First-principles data

hexagonal ZrPtIn (P63/mmc)
functional: PET-OMAD-S (machine-learned potential)
isotropic shear modulus μ (Hill approximation): 35.99 GPa
aggregate Young's modulus Y (VRH): 99.52 GPa
C11: 200.2 GPa
C12: 150.7 GPa
C13: 90.59 GPa
C33: 214.1 GPa

SrPd2Sb2 (P4/nmm)
functional: r2SCAN meta-GGA
magnetic moment: 0.00 μB/atom

trigonal Mo2TaV3C4 (P-3m1)
functional: mBEEF
electronic DOS in a window of about ±0.2 eV centered on the Fermi energy: 0.533 states/eV per atom

monoclinic CuInF6 (C2/m)
functional: r2SCAN+rVV10
band-gap shift per unit pressure: -2.7 meV/GPa
calculated ∂Eg/∂(ln V): 0.11 eV
calculated slope of the minimum direct gap vs. ln(V/V0): 0.01 eV
slope of ln(magnetic moment) vs. ln(volume): 0.03
B: 39.7 GPa

Zr3Zn3N (Fd-3m)
functional: r2SCAN meta-GGA
rigidity modulus: 86.3 GPa
Young's modulus E: 215 GPa
Poisson's ratio σ: 0.24
theoretical density: 7.29 g/cc
B: 139 GPa
universal anisotropy index A^U: 0.01

trirutile zinc tantalate
functional: r2SCAN meta-GGA
elastic constant C11: 264 GPa
elastic constant C12: 171 GPa
elastic constant C13: 154 GPa
elastic constant C33: 399 GPa
elastic constant C44: 83.4 GPa
elastic constant C66: 180 GPa

La8GeAs3Se4 (R-3m)
functional: r2SCAN+rVV10
Fermi-level DOS projected onto La 5d orbitals (per eV per La atom): 0.53
Fermi-level DOS projected onto La 4f orbitals (per eV per La atom): 0.086
Fermi-level DOS projected onto Ge 4s orbitals (per eV per Ge atom): 0.001
Fermi-level DOS projected onto Ge 4p orbitals (per eV per Ge atom): 0.13
Fermi-level DOS projected onto As 4s orbitals (per eV per As atom): 0.001
Fermi-level DOS projected onto As 4p orbitals (per eV per As atom): 0.066

FeWTe2 (P3m1)
functional: r2SCAN+rVV10
magnetic moment: 0.00 μB/atom

trigonal Ta4Nb2C3 (P3m1)
functional: r2SCAN+SOC
formation energy per atom: -0.70 eV per atom

K2AgF3 (Immm)
functional: r2SCAN shifted to the HSE06 gap
refractive index along the a axis at 589 nm: 1.52
refractive index along the b axis at 589 nm: 1.54
refractive index along the c axis at 589 nm: 1.52

tetragonal CrSn2O6 (P42/mnm), under uniaxial strain of -2.4% in the [110] direction, other dimensions fixed
functional: DFT-LDA
magnetic moment: 0.22 μB/atom

rhombohedral ordered Cd0.8Zn0.2Se (R3m), hydrogen at an interstitial site
functional: r2SCAN+rVV10 with HSE06 band edges
(+/−) defect level above the top of the valence band: 1.26 eV
(+/−) defect level below the bottom of the conduction band: 0.31 eV